We ran r²SCAN+rVV10 on Ba3SrAs2N (Immm) and found that its cell volume is 435.8 Å³, its number of atoms in the cell is 14 and its volume per atom is 31.13 Å³. We ran rev-vdW-DF2 on SrMg3Se4 (Pm-3m) and found that its cell volume (Z = 1) is 195.2 Å³. We ran rVV10 on IrSeF (R3m) and found that its cell volume (hexagonal axes, 9 atoms) is 160.4 Å³. We ran DFT-HSE06 on LuCoC (P42/mmc) (remark: doubtful) and found that its cell volume (6 atoms) is 89.23 Å³ and its volume per atom is 14.87 Å³. We ran MACE-MPA-0 (machine-learned potential) on SrPdAs (P63/mmc) and found that its cell volume (6 atoms) is 143.7 Å³ and its volume per atom is 23.95 Å³. When D019 ZrNi3 is calculated with DFT-r2SCAN, the cell volume (8 atoms) is 102.6 Å³. When Ga4I7 (R-3m) is calculated with DFT-PBEsol, the cell volume (hexagonal axes, Z = 6) is 2483 Å³. We ran rev-vdW-DF2 on In3AlN4 (R-3m) and found that its cell volume (hexagonal axes) is 286.2 Å³ and its number of formula units Z is 3. We ran MS1 on Re2GaC (P63/mmc) and found that its cell volume (8 atoms) is 98.40 Å³ and its volume per atom is 12.30 Å³. When Ag2PdF4 (I4/mmm) is calculated with r²SCAN+rVV10, the cell volume (14 atoms) is 203.7 Å³. When LaLu2Ag (P4mm) is calculated with PET-OMat-S (machine-learned potential), the cell volume (4 atoms) is 114.4 Å³. When Zr2Pd4HgAu (Cmmm) is calculated with DFT-r2SCAN, the cell volume (16 atoms) is 272.9 Å³ and the volume per atom is 17.06 Å³. We ran PET-MAD-S 1.6 (machine-learned potential) on AuSn2 (Pnnm) (remark: doubtful: it relaxed to a cell whose proportions differ from the given one's by over 8%) and found that its cell volume (6 atoms) is 154.2 Å³ and its volume per atom is 25.70 Å³. We ran OFR2 on Y6Al2CN (P4/mmm) and found that its cell volume (Z = 1) is 220.6 Å³ and its volume per atom is 22.06 Å³. We ran DFT-PBE on Pb3Zr2O7 (I4/mmm) and found that its cell volume is 371.6 Å³, its number of atoms in the cell is 24 and its volume per atom is 15.48 Å³. When Y3AlO6 (Cmc21) is calculated with DFT-r2SCAN, the cell volume (Z = 4) is 522.4 Å³.